Within r2SCAN, Ni3Pt2Cu2 (space group C2/m, #12) is found to have a bare plasma frequency ωpl of 4.66 eV, an rms band velocity at the Fermi level of 3.33 ×10⁵ m/s, a resistivity–mean free path product (ρλ) of 10.2 ×10⁻¹⁶ Ω m², a minimum plasma energy ħω_p of 4.54 eV, a maximum plasma frequency of 4.88 eV and a resistivity × MFP along the best axis of 9.34 ×10⁻¹⁶ Ω m².